* strontium nickel arsenide (SrNi6As2) in P4/mmm: r2SCAN meta-GGA shear modulus 25.8 GPa, Young's modulus 70.6 GPa, Poisson ratio 0.37, density 7.28 g/cm³, hydrostatic bulk modulus 90.9 GPa, universal anisotropy index 18
* Hg(OH)F in P212121: r2SCAN meta-GGA shear modulus 13.2 GPa, Young's modulus 36.1 GPa, Poisson ratio 0.37, density 7.69 g/cm³, hydrostatic bulk modulus 42.4 GPa, universal anisotropy index 1.5
* titanium vanadium oxide (Ti3VO8) in C222: r2SCAN+U shear modulus 52 GPa
* titanium diselenide (TiSe2) in R-3m: r2SCAN+rVV10 shear modulus 17.3 GPa, Young's modulus 44.4 GPa, Poisson ratio 0.29, density 5.01 g/cm³, hydrostatic bulk modulus 29.5 GPa, universal anisotropy index 8.8 [measured: TiSe2 (hexagonal, P-3m1): density = 5.26 g/cm³]
* B20 SnRh: DFT (PBEsol) shear modulus 64 GPa, Young's modulus 169 GPa
* indium manganite (MnInO3) in P-1: r2SCAN+U shear modulus 71.2 GPa, Young's modulus 187 GPa, Poisson ratio 0.31, density 6.24 g/cm³, hydrostatic bulk modulus 159 GPa, universal anisotropy index 0.35
* ZnBeSi2As4 in I-4: r2SCAN meta-GGA shear modulus 55.6 GPa, Young's modulus 135 GPa, Poisson ratio 0.22, density 4.43 g/cm³, hydrostatic bulk modulus 80.2 GPa, universal anisotropy index 0.38
* bismuth cobalt ruthenium oxide (BiCoRuO6) in P312: r2SCAN+U shear modulus 73.9 GPa, Young's modulus 187 GPa, Poisson ratio 0.27, density 7.39 g/cm³, hydrostatic bulk modulus 126 GPa, universal anisotropy index 0.59